[DFT (r2SCAN)] D019 Ir₃Mo, neutral V(Ir), Ir-rich conditions: unrelaxed E_form = 2.68 eV, ΔM_net = 0.0 Bohr magnetons
[r2SCAN, for the best-conducting or the mean polarisation] GaZnBa [P-6m2]: ħω_p of the lowest plasmon (most conductive polarisation or polarisation average) = 9.62 eV
[r2SCAN+rVV10] Sn₃InSb [R-3m], (10-11) surface: E_vac − EF = 4.48 eV
[PET-OMat-S+D3(BJ) (machine-learned potential)] AgRbTe [P6₃/mmc]: B0 = 26 GPa
[DFT (r2SCAN)] Zn₁₁Sc₃ [Immm]: bandwidth of hyperbolic dispersion = 0.00 eV, mean imaginary part of the interband dielectric function from 800 to 2500 nm = 46
[r2SCAN+rVV10] amorphous Si35Ba33Al32 oxynitride with 24% N (remark: a learned potential made the glass): harmonic specific heat at 500 K = 0.582 J g⁻¹ K⁻¹, harmonic specific heat at 600 K = 0.610 J g⁻¹ K⁻¹
[r2SCAN+rVV10] C₁₆H₁₇NO₄ [P2₁]: N 2p orbital occupancy per atom = 3.9, barycentre of the filled part of the N 2p band referenced to the valence band edge Ev = -7.08 eV
[DFT (r2SCAN)] Ga₈Mo₂W [C2/m]: optical absorption per unit volume of a small spherical particle in water between 400 and 700 nm = 5.9 μm²/μm³, optical absorption per unit volume of a small spherical particle in water between 700 and 1350 nm = 1.7 μm²/μm³